Within r2SCAN+U, trigonal As1 Co1 O6 Pt1 (space group P-31c) (remark: without scattering by electrons or spins; metallic, and in good metals electrons carry most of the heat; the lattice part leaves out scattering by electrons, so may be too high) is found to have a lattice thermal conductivity along a at 300 K by the Boltzmann equation in r2SCAN+U of 16.70 W/(m K), a lattice thermal conductivity along b at 300 K by the Boltzmann equation in r2SCAN+U of 16.70 W/(m K), a lattice thermal conductivity along c at 300 K by the Boltzmann equation in r2SCAN+U of 8.48 W/(m K), a lattice thermal conductivity in its best direction at 300 K by the Boltzmann equation in r2SCAN+U of 16.70 W/(m K) and a mean lattice thermal conductivity with one isotope of each element at 300 K by the Boltzmann equation in r2SCAN+U of 14.00 W/(m K).
Within r2SCAN+U, DyCoO3 (space group Pnma) is found to have a lattice thermal conductivity along a at 300 K by the Boltzmann equation in r2SCAN+U of 10.40 W/(m K), a lattice thermal conductivity along b at 300 K by the Boltzmann equation in r2SCAN+U of 10.39 W/(m K), a lattice thermal conductivity along c at 300 K by the Boltzmann equation in r2SCAN+U of 10.25 W/(m K), a lattice thermal conductivity in its best direction at 300 K by the Boltzmann equation in r2SCAN+U of 10.40 W/(m K), a free path beyond which half of the heat is carried at 300 K by the Boltzmann equation in r2SCAN+U of 78.7 nm and a mean lattice thermal conductivity with one isotope of each element at 300 K by the Boltzmann equation in r2SCAN+U of 10.41 W/(m K).
Within r2SCAN+U, triclinic Fe5 O16 P4 (space group P-1) (remark: without scattering by spins) is found to have a lattice thermal conductivity along a at 300 K by the Boltzmann equation in r2SCAN+U of 1.76 W/(m K), a lattice thermal conductivity along b at 300 K by the Boltzmann equation in r2SCAN+U of 2.32 W/(m K), a lattice thermal conductivity along c at 300 K by the Boltzmann equation in r2SCAN+U of 2.07 W/(m K), a lattice thermal conductivity in its best direction at 300 K by the Boltzmann equation in r2SCAN+U of 2.88 W/(m K) and a mean lattice thermal conductivity with one isotope of each element at 300 K by the Boltzmann equation in r2SCAN+U of 2.18 W/(m K).